Simulation summary

When trigonal MoVP<sub>2</sub> (P-3m1, trigonal) is calculated with optB88-vdW, the unit cell volume is 56.28 Å³, the number of atoms in the cell is 4 and the volume per atom is 14.07 Å³.
When AlGa3O6 (R3) is calculated with SevenNet-0 (machine-learned potential), the cell volume (hexagonal axes) is 291.9 Å³ and the number of formula units Z is 3.
We ran SevenNet-0 (machine-learned potential) on Sr2CuPAs (Cmc21) and found that its volume of the conventional unit cell is 530.5 Å³ and its number of formula units Z is 4.
When bcc potassium metal is calculated with SevenNet-0 (machine-learned potential), the unit-cell volume is 151.5 Å³ and the number of atoms in the cell is 2.
We ran HSE06 hybrid DFT on rhombohedral AgSc<sub>3</sub>Lu<sub>2</sub>Se<sub>8</sub> (R3m, rhombohedral) and found that its cell volume V (hexagonal axes) is 1112 Å³ and its number of formula units Z is 3.
When cubic Zn<sub>4</sub>Li<sub>4</sub>AsP<sub>3</sub> (P-43m, cubic) is calculated with SevenNet-0 (machine-learned potential), the volume of the conventional unit cell is 195.7 Å³ and the number of formula units Z is 1.
We ran r2SCAN meta-GGA on cubic Sc<sub>4</sub>ZnMnSe<sub>8</sub> (F-43m, cubic) and found that its unit cell volume (56 atoms) is 1357 Å³.
We ran MACE-MPA-0 (machine-learned potential) on tetragonal MnNiSb (I-4m2, tetragonal) (remark: not the ground state) and found that its volume of the unit cell is 103.9 Å³, its number of formula units Z is 2 and its volume per atom is 17.31 Å³.
We ran PET-OMat-S (machine-learned potential) on monoclinic Zr<sub>5</sub>HfN<sub>5</sub> (C2/m, monoclinic) and found that its unit-cell volume (22 atoms) is 289.5 Å³ and its volume per atom is 13.16 Å³.
We ran r2SCAN+rVV10 on monoclinic C<sub>6</sub>N<sub>4</sub>S<sub>2</sub>Cl<sub>2</sub> (P2<sub>1</sub>/c, monoclinic) and found that its cell volume V (56 atoms) is 833.8 Å³.
When orthorhombic ordered ZnSn<sub>0.5</sub>Si<sub>0.5</sub>N<sub>2</sub> (Pmn2<sub>1</sub>, orthorhombic) is calculated with r2SCAN meta-GGA, the conventional cell volume (16 atoms) is 187.7 Å³.
We ran DFT (PBEsol) on tetragonal Ga<sub>2</sub>ZnCuRh<sub>4</sub> (I4mm, tetragonal) and found that its conventional cell volume is 422.3 Å³, its number of atoms in the cell is 32 and its volume per atom is 13.20 Å³.
We ran PET-OMAD-S (machine-learned potential) on trigonal ordered Cd<sub>0.5</sub>Hg<sub>0.5</sub>S (P3m1, trigonal) and found that its volume of the unit cell (4 atoms) is 100.1 Å³.
We ran r2SCAN meta-GGA on MgHfRuRh (F-43m) and found that its unit-cell volume (16 atoms) is 252.9 Å³.
When orthorhombic WHfSiGeO<sub>8</sub> (Imm2, orthorhombic) is calculated with DFT (PBEsol), the unit-cell volume (Z = 2) is 244.6 Å³.
When BiAsO4 (I41/amd) is calculated with r2SCAN meta-GGA, the cell volume V (24 atoms) is 341.8 Å³.
When rhombohedral SnSc<sub>2</sub>CdO<sub>6</sub> (R3, rhombohedral) is calculated with PET-OMat-S (machine-learned potential), the volume of the unit cell (hexagonal axes) is 382.2 Å³ and the number of atoms in the cell is 30.
We ran SevenNet-0 (machine-learned potential) on Sr2NiCoO6 (P4/mmm) and found that its unit cell volume is 117.9 Å³ and its number of formula units Z is 1.
We ran GFN1-xTB (tight binding) on trigonal Al<sub>2</sub>Ga<sub>4</sub>As<sub>5</sub>Sb (P3m1, trigonal) and found that its conventional cell volume (12 atoms) is 287.0 Å³ and its volume per atom is 23.91 Å³.
We ran MACE-MPA-0 (machine-learned potential) on Ba2Sr2Au2O (I4/mmm) and found that its cell volume V (Z = 2) is 463.1 Å³ and its volume per atom is 33.08 Å³.
We ran DFT (PBEsol) on hexagonal ZrScSe<sub>3</sub> (P-6c2, hexagonal) and found that its cell volume V is 232.1 Å³, its number of formula units Z is 2 and its volume per atom is 23.21 Å³.
We ran r2SCAN meta-GGA on monoclinic BaAuNaSe<sub>2</sub> (P2/c, monoclinic) and found that its cell volume (10 atoms) is 300.4 Å³.
When orthorhombic magnesium germanium phosphide (Pna2<sub>1</sub>, orthorhombic) is calculated with r2SCAN meta-GGA, the unit-cell volume (Z = 4) is 354.2 Å³.
We ran DFT (PBEsol) on orthorhombic IrNiFe<sub>2</sub>Ge<sub>8</sub> (Immm, orthorhombic) and found that its unit cell volume is 415.3 Å³ and its number of atoms in the cell is 24.